First-principles data

P$_2$RuSc$_6$ (#189); DFT-r2SCAN; electrons per atom (filled shells, Sc 3d) 1.9; band centre from the Fermi level (filled shells, Sc 3d) -1.91 eV; electrons per atom (filled shells, Ru 4d) 7.5; band centre from the Fermi level (filled shells, Ru 4d) -2.49 eV; electrons per atom (filled shells, P 3p) 4.1; band centre from the Fermi level (filled shells, P 3p) -3.69 eV
brannerite-type O$_6$ThTi$_2$; DFT-r2SCAN; electrons per atom (filled shells, Th 6d) 1.3; band centre from the valence band top (filled shells, Th 6d) -2.88 eV; electrons per atom (filled shells, Th 5f) 0.6; band centre from the valence band top (filled shells, Th 5f) -1.54 eV; electrons per atom (filled shells, Ti 3d) 1.9; band centre from the valence band top (filled shells, Ti 3d) -2.95 eV
O$_3$SrV (#140); r2SCAN+U; electrons per atom (filled shells, V 3d) 3.0; band centre from the valence band top (filled shells, V 3d) -3.76 eV; electrons per atom (filled shells, O 2p) 5.1; band centre from the valence band top (filled shells, O 2p) -3.62 eV
In$_9$Sn$_2$Sr$_3$ (#71); DFT-r2SCAN; electrons per atom (filled shells, Sn 5p) 2.6; band centre from the Fermi level (filled shells, Sn 5p) -3.01 eV
F$_6$RuTlZn (#74); DFT-r2SCAN; electrons per atom (filled shells, Tl 6s) 1.9; band centre from the valence band top (filled shells, Tl 6s) -4.86 eV; electrons per atom (filled shells, Tl 6p) 0.3; band centre from the valence band top (filled shells, Tl 6p) -5.42 eV; electrons per atom (filled shells, Zn 3d) 9.9; band centre from the valence band top (filled shells, Zn 3d) -5.47 eV
C28H24Cl2CuN16O8 (P-1); r2SCAN+rVV10; electrons per atom (filled shells, Cu 3d) 9.3; band centre from the valence band top (filled shells, Cu 3d) -2.05 eV; electrons per atom (filled shells, C 2p) 2.8; band centre from the valence band top (filled shells, C 2p) -5.12 eV; electrons per atom (filled shells, O 2p) 4.7; band centre from the valence band top (filled shells, O 2p) -3.33 eV
V2Ni6Rh (C2/m); DFT-r2SCAN; electrons per atom (filled shells, V 3d) 3.9; band centre from the Fermi level (filled shells, V 3d) -2.48 eV; electrons per atom (filled shells, Ni 3d) 8.8; band centre from the Fermi level (filled shells, Ni 3d) -2.06 eV; electrons per atom (filled shells, Rh 4d) 8.3; band centre from the Fermi level (filled shells, Rh 4d) -3.45 eV
Cr$_2$Ge$_3$Mn$_3$O$_{12}$ garnet; r2SCAN+U; electrons per atom (filled shells, Ge 4p) 1.0; band centre from the valence band top (filled shells, Ge 4p) -5.47 eV; electrons per atom (filled shells, O 2p) 5.1; band centre from the valence band top (filled shells, O 2p) -3.89 eV